Q: What does r²SCAN give for Cu2SO4 [C2/c] (at 300 K)?
A: The median τph (heat carriers, lowest-κ direction) is 3.3 ps.